{"compound": "LiTl2AlF6", "space_group": "Fm-3m", "method": "DFT-r2SCAN", "electric field gradient Vzz at Li [×10²¹ V/m²]": 0.00, "electric field gradient Vzz at Tl [×10²¹ V/m²]": 0.00, "electric field gradient Vzz at Al [×10²¹ V/m²]": 0.00, "electric field gradient Vzz at F [×10²¹ V/m²]": 6.94, "asymmetry parameter of the electric field gradient at F": 0.00}
{"compound": "monoclinic MgPd2Cu2", "space_group": "No. 12", "method": "DFT-r2SCAN", "electric field gradient Vzz at Mg [×10²¹ V/m²]": 0.86, "asymmetry parameter of the electric field gradient at Mg": 0.36, "magnitude of CQ(Mg) [MHz]": 4.13, "highest Mg NQR frequency [MHz]": 1.21, "electric field gradient Vzz at Pd [×10²¹ V/m²]": -3.23, "asymmetry parameter of the electric field gradient at Pd": 0.70}
{"compound": "monoclinic Tl3ScCr2Se6", "space_group": "No. 12", "method": "DFT-r2SCAN", "electric field gradient Vzz at Sc [×10²¹ V/m²]": 0.85, "asymmetry parameter of the electric field gradient at Sc": 0.86, "magnitude of CQ(Sc) [MHz]": 4.50, "highest Sc NQR frequency [MHz]": 0.886, "electric field gradient Vzz at Cr [×10²¹ V/m²]": 0.34, "asymmetry parameter of the electric field gradient at Cr": 0.01}
{"compound": "BaPd4Ag8", "space_group": "I4/mmm", "method": "DFT-r2SCAN", "electric field gradient Vzz at Ba [×10²¹ V/m²]": 1.43, "asymmetry parameter of the electric field gradient at Ba": 0.00, "magnitude of CQ(Ba) [MHz]": 8.14, "highest Ba NQR frequency [MHz]": 4.07, "electric field gradient Vzz at Pd [×10²¹ V/m²]": -6.18, "asymmetry parameter of the electric field gradient at Pd": 0.99}
{"compound": "TiMoSn4", "space_group": "I4/mcm", "method": "DFT-r2SCAN", "electric field gradient Vzz at Ti [×10²¹ V/m²]": -7.90, "asymmetry parameter of the electric field gradient at Ti": 0.00, "magnitude of CQ(Ti) [MHz]": 47.2, "highest Ti NQR frequency [MHz]": 10.1, "electric field gradient Vzz at Mo [×10²¹ V/m²]": -2.39, "asymmetry parameter of the electric field gradient at Mo": 0.00}
{"compound": "hexagonal Hf3Zr3MnSb2", "space_group": "No. 189", "method": "DFT-r2SCAN", "electric field gradient Vzz at Sb [×10²¹ V/m²]": 0.49, "asymmetry parameter of the electric field gradient at Sb": 0.20, "magnitude of CQ(Sb) [MHz]": 6.46, "highest Sb NQR frequency [MHz]": 1.92}
{"compound": "tetragonal NaBa4Bi3O", "space_group": "No. 140", "method": "r2SCAN+rVV10", "electric field gradient Vzz at Na [×10²¹ V/m²]": 0.96, "asymmetry parameter of the electric field gradient at Na": 0.00, "magnitude of CQ(Na) [MHz]": 2.40, "highest Na NQR frequency [MHz]": 1.20, "electric field gradient Vzz at Ba [×10²¹ V/m²]": -9.14, "asymmetry parameter of the electric field gradient at Ba": 0.92}
{"compound": "triclinic C32H28F6N8O4Zn", "space_group": "No. 2", "method": "r2SCAN+rVV10", "electric field gradient Vzz at Zn [×10²¹ V/m²]": 5.45, "asymmetry parameter of the electric field gradient at Zn": 0.16, "magnitude of CQ(Zn) [MHz]": 16.1, "highest Zn NQR frequency [MHz]": 4.80}
{"compound": "orthorhombic Mg2AgAl", "space_group": "No. 63", "method": "DFT-r2SCAN", "electric field gradient Vzz at Al [×10²¹ V/m²]": 2.03, "asymmetry parameter of the electric field gradient at Al": 0.39, "magnitude of CQ(Al) [MHz]": 7.18, "highest Al NQR frequency [MHz]": 2.09}
{"compound": "NaCd4As3", "space_group": "R-3m", "method": "DFT-r2SCAN", "electric field gradient Vzz at Na [×10²¹ V/m²]": 0.01}
{"compound": "monoclinic AgUBr5", "space_group": "No. 15", "method": "r2SCAN+rVV10", "electric field gradient Vzz at Ag [×10²¹ V/m²]": -12.8, "asymmetry parameter of the electric field gradient at Ag": 0.05}
{"compound": "hexagonal MgNi3Si2", "space_group": "No. 194", "method": "DFT-r2SCAN", "electric field gradient Vzz at Mg [×10²¹ V/m²]": -0.17, "asymmetry parameter of the electric field gradient at Mg": 0.00, "magnitude of CQ(Mg) [MHz]": 0.813, "highest Mg NQR frequency [MHz]": 0.244, "electric field gradient Vzz at Si [×10²¹ V/m²]": 3.19, "asymmetry parameter of the electric field gradient at Si": 0.00}
{"compound": "orthorhombic Cs2Co3S4", "space_group": "No. 72", "method": "DFT-r2SCAN", "electric field gradient Vzz at Cs [×10²¹ V/m²]": -6.09, "asymmetry parameter of the electric field gradient at Cs": 0.33, "magnitude of CQ(Cs) [MHz]": 0.505, "highest Cs NQR frequency [MHz]": 0.107, "electric field gradient Vzz at S [×10²¹ V/m²]": -2.94, "asymmetry parameter of the electric field gradient at S": 0.37}
{"compound": "triclinic NiAu7Zn4", "space_group": "No. 2", "method": "DFT-r2SCAN", "electric field gradient Vzz at Ni [×10²¹ V/m²]": 1.83, "asymmetry parameter of the electric field gradient at Ni": 0.76, "magnitude of CQ(Ni) [MHz]": 7.17, "highest Ni NQR frequency [MHz]": 3.92}
{"compound": "monoclinic Rh3PdSn4", "space_group": "No. 6", "method": "DFT-r2SCAN", "electric field gradient Vzz at Pd [×10²¹ V/m²]": -7.74, "asymmetry parameter of the electric field gradient at Pd": 0.30, "magnitude of CQ(Pd) [MHz]": 124, "highest Pd NQR frequency [MHz]": 36.4}
{"compound": "LaZn2InAl", "space_group": "I-4m2", "method": "DFT-r2SCAN", "electric field gradient Vzz at Al [×10²¹ V/m²]": -2.15, "asymmetry parameter of the electric field gradient at Al": 0.00, "magnitude of CQ(Al) [MHz]": 7.63, "highest Al NQR frequency [MHz]": 2.29}
{"compound": "trigonal SrBiSbO6", "space_group": "No. 163", "method": "DFT-r2SCAN", "electric field gradient Vzz at Sr [×10²¹ V/m²]": -2.64, "asymmetry parameter of the electric field gradient at Sr": 0.00, "magnitude of CQ(Sr) [MHz]": 19.5, "highest Sr NQR frequency [MHz]": 3.24, "electric field gradient Vzz at Bi [×10²¹ V/m²]": 14.1, "asymmetry parameter of the electric field gradient at Bi": 0.00}
{"compound": "YCo5P3", "space_group": "Pnma", "method": "DFT-r2SCAN", "electric field gradient Vzz at Y [×10²¹ V/m²]": -1.73, "asymmetry parameter of the electric field gradient at Y": 0.81}
{"compound": "orthorhombic Ti3PdO", "space_group": "No. 63", "method": "DFT-r2SCAN", "electric field gradient Vzz at O [×10²¹ V/m²]": -0.84, "asymmetry parameter of the electric field gradient at O": 0.10, "magnitude of CQ(O) [MHz]": 0.518, "highest O NQR frequency [MHz]": 0.155}
{"compound": "orthorhombic Sc6Mg2Co", "space_group": "No. 38", "method": "DFT-r2SCAN", "electric field gradient Vzz at Mg [×10²¹ V/m²]": 1.37, "asymmetry parameter of the electric field gradient at Mg": 0.40, "magnitude of CQ(Mg) [MHz]": 6.60, "highest Mg NQR frequency [MHz]": 1.92, "electric field gradient Vzz at Co [×10²¹ V/m²]": 5.79, "asymmetry parameter of the electric field gradient at Co": 0.27}
{"compound": "rhombohedral MnTi3S8", "space_group": "No. 166", "method": "r2SCAN+rVV10", "electric field gradient Vzz at Mn [×10²¹ V/m²]": -1.98, "asymmetry parameter of the electric field gradient at Mn": 0.03, "magnitude of CQ(Mn) [MHz]": 15.8, "highest Mn NQR frequency [MHz]": 4.73, "electric field gradient Vzz at Ti [×10²¹ V/m²]": -1.74, "asymmetry parameter of the electric field gradient at Ti": 0.21}
{"compound": "trigonal strontium zinc tantalate", "space_group": "No. 164", "method": "DFT-r2SCAN", "electric field gradient Vzz at Zn [×10²¹ V/m²]": -0.55, "asymmetry parameter of the electric field gradient at Zn": 0.00, "magnitude of CQ(Zn) [MHz]": 1.64, "highest Zn NQR frequency [MHz]": 0.491, "electric field gradient Vzz at Ta [×10²¹ V/m²]": 2.88, "asymmetry parameter of the electric field gradient at Ta": 0.00}
{"compound": "MoPt12Cu3", "space_group": "P4/mmm", "method": "DFT-r2SCAN", "electric field gradient Vzz at Mo [×10²¹ V/m²]": 1.32, "asymmetry parameter of the electric field gradient at Mo": 0.00, "magnitude of CQ(Mo) [MHz]": 0.704, "highest Mo NQR frequency [MHz]": 0.211}
{"compound": "triclinic C8H6EuNO8", "space_group": "No. 2", "method": "r2SCAN+rVV10", "electric field gradient Vzz at N [×10²¹ V/m²]": 4.72, "asymmetry parameter of the electric field gradient at N": 0.18, "magnitude of CQ(N) [MHz]": 2.33, "highest N NQR frequency [MHz]": 1.85}